Simulation summary

carbon–oxygen complex formed by replacing atoms B(1,1), N(0,0) and N(1,0) with C and N(0,1) with O in hexagonal BN at (+3, +3)% applied strain; ΔSCF with r2SCAN; triplet above the ground state: 2.49 eV